First-principles data

r²SCAN+D3(BJ) run on ordered PtSe1.5Te0.5 (P-3m1) finished: unit cell volume (12 atoms) = 258.9 Å³, volume per atom = 21.58 Å³